Compound; Space group; System; Theory; Remark; Result
CaYCuTe3; P21/m; -; HSE06 + SOC; -; "intrinsic conductivity per unit relaxation time (σ/τ) at T = 600 K 0.00083 ×10¹⁸ per Ω m s; intrinsic conductivity per unit relaxation time (σ/τ) at T = 900 K 0.028 ×10¹⁸ per Ω m s"
MgCr7(SO4)12; P1, no. 1; -; r²SCAN+U; -; "average Bader volume per Mg atom 4.5 Å3; average Bader volume per Cr atom 7.6 Å3; average Bader volume per S atom 3.4 Å3; average Bader volume per O atom 14.9 Å3"
Li2MgSi; P-43m, no. 215; Tb dopant on a Li site, 4e site (0.23, 0.23, 0.23); HSE06; "further charges may be stable; 4f levels left out"; "trap level E_t − E_v (2+/1+) 0.42 eV; trap depth E_c − E_t (2+/1+) 0.07 eV; trap level E_t − E_v (1+/0) 0.48 eV; trap depth E_c − E_t (1+/0) 0.02 eV"
arsenopyrite-type FeAsTe; -; uniaxial strain ε = -3% along [010]; HSE06; -; theoretical band-gap energy 1.66 eV
Na2MgUS4; P2/m; -; r²SCAN shifted to the HSE06 gap; -; "theoretical E_onset − E_g 0.34 eV; direct absorption onset at α = 10 μm⁻¹ 2.95 eV; direct-transition absorption coefficient α(589 nm) 0.00 per μm; maximum theoretical PV efficiency for a 0.5-micrometer-thick absorber (direct absorption only) 8.3 %"
CaAgSn3; Cmmm, no. 65; -; r²SCAN; -; V/N 27.2 A^3/atom
tetragonal TmAgTe2; -; -; r²SCAN and r²SCAN+rVV10; -; "optical permittivity ε_opt 9.86; lattice contribution to the static dielectric constant 7.61; refractive index 3.14; Δn 0.134; electronic zero-frequency reflectivity R(0) 0.267; electronic polarizability 20.2 Å³ per formula unit"
WCr4Ir; F-43m, no. 216; -; r²SCAN; -; "ε_1 at 633 nm -7.0; dielectric loss factor ε″ at 633 nm wavelength 49"
YHf3N3; R-3m, no. 166; -; r²SCAN; -; ΔE_f -1.71 eV/atom
BaMg5Ga3; Cmcm, no. 63; -; r²SCAN; -; "Ba 5p PDOS per atom integrated over occupied states 6.0; occupied Ba 5p band center relative to the Fermi level -13.91 eV; Ga 4s PDOS per atom integrated over occupied states 1.7; occupied Ga 4s band center relative to the Fermi level -6.09 eV; Ga 4p PDOS per atom integrated over occupied states 3.5; occupied Ga 4p band center relative to the Fermi level -1.81 eV"
MnNiAl12; Amm2, no. 38; -; r²SCAN; -; "Mn 3d PDOS at E_F (states/eV/Mn atom) 0.75; Ni 3d PDOS at E_F (states/eV/Ni atom) 0.36; Al 3p PDOS at E_F (states/eV/Al atom) 0.19"
Pt9CuAl2; P4/mmm, no. 123; -; r²SCAN; -; bulk resistivity times mean free path along the axis where the product is largest 11.1 ×10⁻¹⁶ Ω m²